Computed values

We ran PBE+D3(BJ) on TaPtAs2Br2 (space group Pm) and found that its volume of the conventional unit cell (6 atoms) is 133.8 Å³. When Nd<sub>2</sub>CuIn<sub>3</sub> (space group P3m1) is calculated with DFT-r2SCAN, the volume of the conventional unit cell (Z = 1) is 152.4 Å³. When Yb2Cd(BO3)2 (space group C2/m) is calculated with DFT-r2SCAN, the volume of the conventional unit cell is 252.1 Å³ and the number of atoms in the cell is 22. When AlGa<sub>3</sub>AsP<sub>3</sub> (space group R3m) is calculated with DFT-PBEsol, the volume of the conventional unit cell (hexagonal axes) is 499.0 Å³ and the number of formula units Z is 3. We ran DFT-r2SCAN on Hf<sub>2</sub>WTiO<sub>8</sub> (space group Imm2) and found that its volume of the conventional unit cell (Z = 2) is 282.0 Å³. We ran DFT-PBEsol on SrCo<sub>2</sub>As<sub>2</sub> (space group I4/mmm) and found that its volume of the conventional unit cell (Z = 2) is 174.2 Å³. When Ag<sub>6</sub>BiO<sub>8</sub>(CO<sub>3</sub>) (space group R3m) is calculated with r²SCAN+rVV10, the volume of the conventional unit cell (hexagonal axes, 57 atoms) is 738.1 Å³ and the volume per atom is 12.95 Å³. We ran rev-vdW-DF2 on Ge<sub>4</sub>SSe<sub>2</sub>Te (space group Pm) and found that its volume of the conventional unit cell (8 atoms) is 193.0 Å³. When MnCo<sub>3</sub> (space group P-6m2) is calculated with OFR2 (remark: doubtful), the volume of the conventional unit cell (4 atoms) is 40.94 Å³. When SrLa<sub>2</sub>S<sub>2</sub>F<sub>4</sub> (space group I4/mmm) is calculated with SevenNet-l3i5 (machine-learned potential), the volume of the conventional unit cell (18 atoms) is 329.2 Å³ and the volume per atom is 18.29 Å³. We ran DFT-HSE06 on TlFeO2 (space group I-42d) and found that its volume of the conventional unit cell (Z = 4) is 267.7 Å³. When Ba<sub>2</sub>TiSbS<sub>6</sub> (space group P-3m1) is calculated with PET-OMAD-S (machine-learned potential), the volume of the conventional unit cell is 239.4 Å³ and the number of atoms in the cell is 10.